Simulation summary

* LaY2Pd2AgIn3 in Amm2, orthorhombic: r2SCAN formation energy relative to the convex hull 24 meV per atom, energy of cohesion 4.14 eV per atom, DOS at the Fermi level 0.57 per eV per atom, bare electronic specific heat coefficient γ 11.97 mJ/(mol K²), volumetric mass density 7.86 g/cc